DFT results

C3H8N4O2 [P21/c] was studied in r²SCAN+rVV10, where its distance to the next valence band equals 0.00 eV.
Within DFT-PBEsol, the (100) surface of KLiS [P4/nmm] (4.3 Å film) is found to have a surface energy of 0.37 J/m².
ZrSiC2 [P63mc] was studied in DFT-r2SCAN, where its energy of formation equals -0.14 eV per atom.
intermetallic Ca2Cu7Al [P-4m2] was studied in DFT-r2SCAN, where its mean Bader basin volume (Ca) equals 13.5 Å³, its mean Bader basin volume (Cu) equals 17.9 Å³ and its mean Bader basin volume (Al) equals 11.4 Å³.
Within DFT-r2SCAN, lutetium tungsten oxide (Lu6WO12) [R-3] (evaluated at temperature T = 300 K) is found to have a frequency below which heat is carried in 100 nm grains (50%) of 59 cm-1 and a frequency below which heat is carried in 100 nm grains (90%) of 246 cm-1.
Within DFT-r2SCAN, intermetallic SrZnIn [Pnma] is found to have a reflectance (450 nm) of 52 %, a reflectance (550 nm) of 61 %, a reflectance (633 nm) of 61 % and a reflectance (650 nm) of 60 %.
zirconium copper aluminum germanide (Zr3CuAl3Ge2) [P-62m] was studied in DFT-r2SCAN, where its electrons per atom (filled shells, Zr 4d) equals 3.3, its band centre from the Fermi level (filled shells, Zr 4d) equals -2.56 eV, its electrons per atom (filled shells, Cu 3d) equals 9.7, its band centre from the Fermi level (filled shells, Cu 3d) equals -4.49 eV, its electrons per atom (filled shells, Al 3p) equals 2.2 and its band centre from the Fermi level (filled shells, Al 3p) equals -4.12 eV.
Sr6Te3SeS2 [C2/m] (evaluated at temperature T = 600 K) was studied in r²SCAN+rVV10, where its lattice thermal conductivity equals 2.2 W/(m K), its isotopically pure lattice thermal conductivity equals 2.2 W/(m K), its lattice thermal conductivity in 100 nm grains equals 1.6 W/(m K), its lattice thermal diffusivity equals 1.7 mm²/s, its isochoric heat capacity equals 1.27 MJ/(m³ K) and its heat capacity weighted anharmonic linewidth percent of frequency equals 3.1.
Within r²SCAN+rVV10, barium copper silver nitride (Ba2CuAgN) [P21/m] is found to have a volume of 25.8 Å³ per atom.
Within DFT-r2SCAN, La2MoSiO8 [P21/c] (evaluated at temperature T = 600 K) is found to have a lattice thermal conductivity (a) of 1.1 W/(m K), a lattice thermal conductivity (b) of 1.2 W/(m K) and a lattice thermal conductivity (c) of 1.4 W/(m K).
Cu7Ag [P-6m2] (+0.75% biaxial strain in the (10-10) plane) was studied in DFT-r2SCAN, where its lattice constant c equals 4.236 Å, its density equals 9.284 g/cm³, its mean distance to the nearest neighbour equals 2.548 Å, its shortest distance from Cu to its first shell of neighbours equals 2.496 Å, its longest distance from Cu to its first shell of neighbours equals 2.720 Å and its strain normal to the (10-10) plane equals -0.882 %.
The (100) surface plane of intermetallic Ba2PdGa10 [I4/mmm] (terminated by Ba2PdGa10 over Ba2PdGa10) was studied in DFT-r2SCAN, where its tensile surface stress averaged over directions equals 1.5 N/m.
Within DFT-r2SCAN, the (110) surface plane of scandium hafnium nitride (ScHf4N4) [I4/m] is found to have a surface energy of 2.22 J/m².
silver iridium oxide (Ag2Ir2O5) [C2/m] was studied in DFT-r2SCAN, where its density equals 8.40 g/cm³, its energy above competing phases equals 197 meV/atom and its cohesive energy equals 4.28 eV/atom.
manganese rhodium selenide (Mn3RhSe6) [R3] was studied in DFT-r2SCAN, where its states at the Fermi level per eV per atom of its element (Mn 3d) equals 0.17, its states at the Fermi level per eV per atom of its element (Rh 4d) equals 0.22 and its states at the Fermi level per eV per atom of its element (Se 4p) equals 0.30.
Within DFT-r2SCAN, intermetallic Ti5Rh6Sn [Immm] is found to have a plasma frequency of 2.98 eV, a rms Fermi velocity of 3.19 ×10⁵ m/s, a resistivity times mean free path of 19.9 ×10⁻¹⁶ Ω m², a lowest plasma frequency of 1.29 eV, a highest plasma frequency of 4.54 eV and a resistivity times mean free path along best axis of 9.96 ×10⁻¹⁶ Ω m².
Within r²SCAN+rVV10, yttrium indium neptunium telluride (Y2In3NpTe6) [C2/m] is found to have a mean Bader basin volume (Y) of 16.8 Å³, a mean Bader basin volume (In) of 29.7 Å³, a mean Bader basin volume (Np) of 23.9 Å³ and a mean Bader basin volume (Te) of 43.2 Å³.
titanium tin antimonide (Ti8Sn2Sb) [C2/m] was studied in DFT-r2SCAN, where its net moment equals 0.00 μB per atom.
Within DFT-r2SCAN, lithium niobium oxide (Li2Nb3O3) [Cm] is found to have a density of 6.38 g/cm³, an energy above competing phases of 52 meV/atom, a cohesive energy of 5.81 eV/atom and a states at Fermi level of 0.25 per eV per atom.
Ti2PSe2 [R-3m] was studied in OFR2, where its calculated band gap equals 0.00 eV.
tantalum rhodium germanide (TaRhGe) [Pnma] was studied in HSE06 with spin–orbit coupling, where its undoped Seebeck coefficient (a, 300 K) equals 26 μV/K, its undoped Seebeck coefficient (a, 600 K) equals 27 μV/K, its undoped Seebeck coefficient (a, 900 K) equals 23 μV/K, its undoped Seebeck coefficient (b, 300 K) equals 10 μV/K, its undoped Seebeck coefficient (b, 600 K) equals 5 μV/K and its undoped Seebeck coefficient (b, 900 K) equals -1 μV/K.
Cu2O [Imma] was studied in GW (G0W0 from HSE06), where its quasiparticle weight at valence top equals 0.71 and its quasiparticle weight at conduction bottom equals 0.81.
In2As2TeSSe4 [P3m1] (m/n superlattice, m = 2, n = 2) was studied in r²SCAN+rVV10, where its volume equals 24.9 Å³ per atom.
Within r²SCAN+rVV10, calcium bismuth sulfide (CaBi4S7) [Cm] (remark: has imaginary modes) is found to have a most imaginary phonon frequency of -13 cm-1, a highest phonon frequency of 312 cm-1 and a highest longitudinal phonon frequency at gamma of 312 cm-1.
Within DFT-r2SCAN, intermetallic PtCu6Au5 [Immm] is found to have a plasma frequency of 6.81 eV, a rms Fermi velocity of 10.5 ×10⁵ m/s, a resistivity times mean free path of 11.6 ×10⁻¹⁶ Ω m², a lowest plasma frequency of 6.23 eV, a highest plasma frequency of 7.42 eV and a resistivity times mean free path along best axis of 10.1 ×10⁻¹⁶ Ω m².
Within DFT-r2SCAN, Cs3AsO4 [Pnma] is found to have a rms displacement at 298 K (O, a) of 0.159 Å, a rms displacement at 298 K (O, b) of 0.171 Å and a rms displacement at 298 K (O, c) of 0.178 Å.
amorphous Fe59Co21P20 was studied in DFT-r2SCAN (remark: a learned potential made the glass), where its density equals 7.36 g/cm³.
intermetallic Sc4Ru3Au [P4/mmm] was studied in DFT-r2SCAN, where its electrons per atom (filled shells, Sc 3d) equals 1.8, its band centre from the Fermi level (filled shells, Sc 3d) equals -1.94 eV, its electrons per atom (filled shells, Ru 4d) equals 7.6, its band centre from the Fermi level (filled shells, Ru 4d) equals -1.79 eV, its electrons per atom (filled shells, Au 5d) equals 9.5 and its band centre from the Fermi level (filled shells, Au 5d) equals -5.45 eV.
titanium cobalt nickel germanide (TiCoNiGe) [F-43m] was studied in DFT-r2SCAN, where its density equals 7.97 g/cm³.
Within DFT-r2SCAN, intermetallic CrRh5Zn2 [I4/mmm] is found to have a resistivity times mean free path along worst axis of 13.0 ×10⁻¹⁶ Ω m² and a spin polarisation of current of 30 %.
Within DFT-r2SCAN, ZnBe4SSe4 [I-4m2] is found to have a lowest optical phonon at the zone centre (negative if imaginary) of 72.58 cm⁻¹.
Within r²SCAN+U shifted to the HSE06 gap, V3O5F [Amm2] is found to have a calculated onset above band gap of 0.09 eV, an onset of direct absorption at 10 per μm of 1.97 eV, a direct absorption at 589 nm of 12 per μm and an efficiency of an ideal solar cell 0.5 μm thick by direct absorption of 25.5 %.